With GGA-PBEsol, we obtain for IrOsTi3 in C2/m a formation energy of -0.69 eV/atom.
Calculations on C6Te2F12 in P21/c with r2SCAN+rVV10 yield a formation energy of -1.32 eV/atom.
With r2SCAN+rVV10, we obtain for RhAc2Br in R-3m a colour CIELAB (L*) of 63, a colour CIELAB (a*) of 5, a colour CIELAB (b*) of -4 and a colour CIELAB (C*) of 6.
With MACE-MPA-0 (machine-learned potential), we obtain for MoTa7 in Pmmm a volume of 17.9 Å³/atom.